Simulation summary

| Formula | Space group | Functional | Result |
|---|---|---|---|
| MnCuK2S4 | Fddd, no. 70 | r²SCAN | EFG tensor eigenvalue V_zz for S -7.02 ×10²¹ V/m²; quadrupole asymmetry parameter for sulfur 0.97; absolute value of the nuclear quadrupole coupling constant of sulfur 11.8 MHz; maximum sulfur nuclear quadrupole resonance (NQR) frequency 6.74 MHz |
| Ga9KCs2 | I-4m2, no. 119 | r²SCAN | ΔE_f -0.23 eV atom⁻¹ |
| NiAs-type SnIr | P63/mmc, no. 194 | r²SCAN | Ir c-axis RMS displacement at 298 K 0.064 Å; rms thermal displacement of Ir atoms normal to the c axis at 298 K 0.080 Å; Sn c-axis RMS displacement at 298 K 0.083 Å; rms thermal displacement of Sn atoms normal to the c axis at 298 K 0.076 Å |
| Au2YSi2 | I4/mmm, no. 139 | WC | ΔE_f -0.63 eV atom⁻¹ |